Calculated properties

BaNiPF (P4/nmm), +1.6% biaxial strain in the (001) plane, other dimensions held / PBEsol+DMFT / electronic specific heat coefficient Cel/T: 3.556 mJ/(mol K²)
Co4Ni4N (I4/mmm), +2.4% uniaxial strain along [001] / PBEsol+DMFT / electronic specific heat coefficient Cel/T: 139.32 mJ/(mol K²)